[PET-OMat-S (machine-learned potential)] Zr₅Cu₂Al (I4/mmm, #139): unit cell volume (Z = 2) = 306.0 Å³
[r2SCAN meta-GGA] HfTi₃Nb (P1̄, #2): unit cell volume (10 atoms) = 184.6 Å³
[MACE-MPA-0 (machine-learned potential)] normal spinel CoGa₂O₄: unit cell volume (Z = 8) = 608.7 Å³
[r2SCAN+D3(BJ)] CH₆BF₄N₃ (R3m, #160): unit cell volume (hexagonal axes, 45 atoms) = 395.3 Å³
[r2SCAN meta-GGA] Li₄FeNb₃O₁₂ (R3, #146): unit cell volume (hexagonal axes, Z = 3) = 605.4 Å³
[PET-OMAD-S+D3(BJ) (machine-learned potential)] CaZn₂PI₃ (Pm, #6): unit cell volume = 202.7 Å³, number of atoms in the cell = 7
[r2SCAN+U] CrVO4-type FeVO₄: unit cell volume (Z = 4) = 286.6 Å³
[r2SCAN meta-GGA] ScNbGe (I4/mmm, #139): unit cell volume = 226.4 Å³, number of formula units Z = 4
[GGA-PBEsol] Ni₃Te₄ (C2/m, #12): unit cell volume (14 atoms) = 274.2 Å³
[GGA-PBEsol] SrRuCoAs₂ (I4̄m2, #119): unit cell volume = 184.5 Å³, number of formula units Z = 2, volume per atom = 18.45 Å³
[GGA-PBEsol] YZrSnC (P6̄m2, #187): unit cell volume (8 atoms) = 155.1 Å³
[r2SCAN meta-GGA] Ba₄Pb₂Mg₁₁F₃₄ (P1̄, #2): unit cell volume = 662.0 Å³, number of formula units Z = 1
[r2SCAN+rVV10] half-Heusler MgPdSb: unit cell volume (Z = 4) = 246.7 Å³
[r2SCAN meta-GGA] Ti₃MoC₄ (Pm3̄m, #221): unit cell volume (8 atoms) = 80.88 Å³
[GGA-PBEsol] Gd2Co5IrPt4 (Immm): unit cell volume (24 atoms) = 373.7 Å³
[r2SCAN meta-GGA] SrTm2S4 (Pnma): unit cell volume = 665.6 Å³, number of formula units Z = 4